First-principles data

cubic Cu<sub>12</sub>TaNb<sub>3</sub>Te<sub>16</sub> (space group I-43m, No. 217) | HSEsol | conventional cell volume: 1653 Å³ | number of formula units Z: 2 | volume per atom: 25.83 Å³
cubic Sc<sub>3</sub>AlO (space group Pm-3m, No. 221) | PBEsol | volume of the unit cell (5 atoms): 81.58 Å³
Sn3PbSe2Te2 (space group Imm2) | PBEsol | cell volume V (16 atoms): 467.2 Å³ | volume per atom: 29.20 Å³
orthorhombic CuAlBr<sub>4</sub> (copper(I) tetrabromoaluminate) (space group Pnma, No. 62) | r2SCAN+rVV10 | unit-cell volume: 671.8 Å³ | number of atoms in the cell: 24
tetragonal TaGe<sub>2</sub> (tantalum digermanide) (space group I4/mmm, No. 139) | PET-OMAD-S (machine-learned potential) | unit cell volume: 95.54 Å³ | number of atoms in the cell: 6
lithium niobite (LiNbO<sub>2</sub>) | HISS | unit cell volume: 74.87 Å³ | number of atoms in the cell: 8
monoclinic Sr<sub>2</sub>Pb (space group C2/m, No. 12) | r²SCAN | cell volume: 1373 Å³ | number of atoms in the cell: 36
triclinic K<sub>2</sub>B<sub>4</sub>O<sub>7</sub> (potassium tetraborate) (space group P-1, No. 2) | PBE | unit cell volume (Z = 4): 649.0 Å³
rhombohedral PtFe (space group R-3m, No. 166) | EAM (force field) (remark: not the ground state) | unit cell volume (hexagonal axes, Z = 6): 157.7 Å³ | volume per atom: 13.14 Å³
rhombohedral TaMoC<sub>2</sub> (space group R-3m, No. 166) | PBEsol | volume of the conventional unit cell (hexagonal axes): 126.6 Å³ | number of atoms in the cell: 12
Ba2Pd6GaAs (space group R-3m) | HSE06 | volume of the unit cell (hexagonal axes, Z = 3): 662.7 Å³ | volume per atom: 22.09 Å³
hexagonal MoSeTe (space group P6<sub>3</sub>mc, No. 186) | PET-OMat-S+D3(BJ) (machine-learned potential) | conventional cell volume: 130.8 Å³ | number of formula units Z: 2 | volume per atom: 21.81 Å³